DFT results

With r2SCAN+U+rVV10, we obtain for monoclinic SnMnTlCl$_{5}$ (space group C2/c, #15) a max. atomic-sphere spin moment m$_{s}$ of 4.33 Bohr magnetons. Calculations on monoclinic Fe$_{2}$O$_{9}$S$_{2}$ (space group C2/m, #12) with r2SCAN+U yield a max. atomic-sphere spin moment m$_{s}$ of 3.98 Bohr magnetons. With r2SCAN meta-GGA, we obtain for orthorhombic CuCoTi (space group Cmcm, #63) a max. atomic-sphere spin moment m$_{s}$ of 1.02 Bohr magnetons. With r2SCAN meta-GGA, we obtain for hexagonal VTaNa$_{2}$Se$_{4}$ (space group P$\bar{6}$m2, #187) a max. atomic-sphere spin moment m$_{s}$ of 1.70 Bohr magnetons. With r2SCAN meta-GGA, we obtain for orthorhombic VSnCuS$_{4}$ (space group Imma, #74) a max. atomic-sphere spin moment m$_{s}$ of 1.72 Bohr magnetons and an energy of the lowest competing magnetic order relative to the lowest altermagnetic order of -15 meV per magnetic atom. With r2SCAN meta-GGA, we obtain for Fe3Rh12Pt (space group P4/mmm) a max. atomic-sphere spin moment m$_{s}$ of 3.37 Bohr magnetons. Calculations on tetragonal FeSr$_{2}$O$_{3}$I (space group P4/nmm, #129) with r2SCAN+U+rVV10 yield a max. atomic-sphere spin moment m$_{s}$ of 3.76 Bohr magnetons. With r2SCAN+U, we obtain for monoclinic copper(II) tantalate (space group C2/m, #12) a max. atomic-sphere spin moment m$_{s}$ of 0.74 Bohr magnetons.